crystal	space group	method	remark	result
triclinic W2NbCrLi4O12	P1	r2SCAN+U	-	Neel temperature 4.1 K; mean field temperature 10 K; Curie Weiss temperature -18 K
orthorhombic MnNa5O4	Pmn2_1	r2SCAN+U	-	Neel temperature 7.5 K; mean field temperature 10 K; Curie Weiss temperature 0.39 K; magnon bandwidth 2.3 meV; fastest magnon speed 0.46 km/s
tetragonal ZrCoSbO6	P4_2nm	r2SCAN+U	-	Neel temperature 4.6 K; mean field temperature 55 K; Curie Weiss temperature -59 K
triclinic Au2AgF8	P-1	r2SCAN+rVV10	-	Neel temperature 2.9 K; mean field temperature 4.8 K; Curie Weiss temperature -2.1 K; magnon bandwidth 3.8 meV; fastest magnon speed 1.4 km/s; slowest magnon speed 0.18 km/s
tetragonal Ir2CoV	P4/mmm	r²SCAN	-	Neel temperature 332 K; mean field temperature 439 K; fastest magnon speed 99 km/s
monoclinic PaCrO5	C2	r²SCAN	-	Neel temperature 26 K; mean field temperature 41 K; Curie Weiss temperature 24 K; magnon bandwidth 31 meV; fastest magnon speed 4.9 km/s; slowest magnon speed 2.2 km/s
VPtGe	P21/m	r²SCAN	The state that began with all its spins parallel has lost its moments, and lies 104 meV per spin above this order in r2SCAN, which is far less than parallel spins do in the model. So its spins don't follow the model, and none of these values can be relied on	Neel temperature 902 K; mean field temperature 1530 K; Curie Weiss temperature -1380 K; magnon bandwidth 620 meV; fastest magnon speed 190 km/s; slowest magnon speed 58 km/s
triclinic V2Tl5Cl12	P-1	r2SCAN+U+rVV10	-	Neel temperature 91 K; mean field temperature 223 K; Curie Weiss temperature 173 K; magnon bandwidth 145 meV; fastest magnon speed 12 km/s; slowest magnon speed 8.3 km/s
PaHfMoO6	P-31c	r2SCAN+U	-	Neel temperature 3.3 K; mean field temperature 9.9 K; Curie Weiss temperature -3.4 K; magnon bandwidth 2.0 meV; fastest magnon speed 0.75 km/s; slowest magnon speed 0.22 km/s
hexagonal NiVGe	P6_3/mmc	r²SCAN	-	Neel temperature 335 K; mean field temperature 877 K; magnon bandwidth 285 meV; fastest magnon speed 100 km/s
Ca4Fe3CrO10	P21/c	r²SCAN	-	Neel temperature 334 K; mean field temperature 728 K; Curie Weiss temperature -698 K; magnon bandwidth 95 meV; fastest magnon speed 26 km/s; slowest magnon speed 10 km/s
monoclinic IrH2Cl6	C2/c	r2SCAN+rVV10	-	Neel temperature 5.0 K; mean field temperature 8.9 K; Curie Weiss temperature -8.9 K; magnon bandwidth 4.6 meV; fastest magnon speed 2.4 km/s; slowest magnon speed 1.6 km/s
SrFeSbO5	C2/c	r2SCAN+U	-	Neel temperature 50 K; mean field temperature 67 K; Curie Weiss temperature -73 K; magnon bandwidth 7.5 meV; fastest magnon speed 4.6 km/s; slowest magnon speed 2.2 km/s
monoclinic FeRbTe2	C2/c	r²SCAN	-	Neel temperature 342 K; mean field temperature 1480 K; Curie Weiss temperature -1620 K
tetragonal MnCoMg14O16	P4/mmm	r²SCAN	-	Neel temperature 55 K; mean field temperature 178 K; Curie Weiss temperature -165 K; magnon bandwidth 33 meV; fastest magnon speed 14 km/s; slowest magnon speed 3.1 km/s
Ba2RuIrO6	R-3m	r²SCAN	-	Neel temperature 219 K; mean field temperature 333 K; Curie Weiss temperature -254 K; magnon bandwidth 64 meV; fastest magnon speed 41 km/s; slowest magnon speed 25 km/s